First-principles data

r²SCAN run on cubic Sc2O3 (Ia-3) finished: vibrational frequency with the highest IR intensity = 404 cm^-1, band strength A of the most intense IR absorption = 1847 km/mol, sum of IR intensities = 5359 km/mol, maximum polar LO phonon wavenumber = 719 cm^-1
r2SCAN+U and HSE06 run on Ca3Mn2Si4O14 (C2/c) finished: vibrational frequency with the highest IR intensity = 926 cm^-1, band strength A of the most intense IR absorption = 1764 km/mol, sum of IR intensities = 17123 km/mol, maximum polar LO phonon wavenumber = 1089 cm^-1
r²SCAN run on Sr₃MgGe₂O₈ (C2/c) finished: vibrational frequency with the highest IR intensity = 730 cm^-1, band strength A of the most intense IR absorption = 845 km/mol, sum of IR intensities = 7882 km/mol, maximum polar LO phonon wavenumber = 858 cm^-1
r²SCAN run on MgSiP2 (Pna21) finished: vibrational frequency with the highest IR intensity = 493 cm^-1, band strength A of the most intense IR absorption = 452 km/mol, sum of IR intensities = 1910 km/mol, maximum polar LO phonon wavenumber = 532 cm^-1
r²SCAN run on BaMgAsF (P4/nmm) finished: vibrational frequency with the highest IR intensity = 232 cm^-1, band strength A of the most intense IR absorption = 429 km/mol, sum of IR intensities = 1248 km/mol, maximum polar LO phonon wavenumber = 331 cm^-1
r²SCAN run on SrSnN2 (I-42d) finished: vibrational frequency with the highest IR intensity = 479 cm^-1, band strength A of the most intense IR absorption = 1858 km/mol, sum of IR intensities = 3936 km/mol, maximum polar LO phonon wavenumber = 698 cm^-1
r2SCAN+U and HSE06 run on Ga₂V₄O₉ (gallium vanadium oxide) (C2/c) finished: vibrational frequency with the highest IR intensity = 454 cm^-1, band strength A of the most intense IR absorption = 2099 km/mol, sum of IR intensities = 14668 km/mol, maximum polar LO phonon wavenumber = 742 cm^-1
r2SCAN+rVV10 and r2SCAN run on Mg4TeSe2S (P-4m2) finished: vibrational frequency with the highest IR intensity = 275 cm^-1, band strength A of the most intense IR absorption = 746 km/mol, sum of IR intensities = 2485 km/mol, maximum polar LO phonon wavenumber = 368 cm^-1
r²SCAN run on quartz-type gallium phosphate finished: vibrational frequency with the highest IR intensity = 1043 cm^-1, band strength A of the most intense IR absorption = 1210 km/mol, sum of IR intensities = 4214 km/mol, maximum polar LO phonon wavenumber = 1193 cm^-1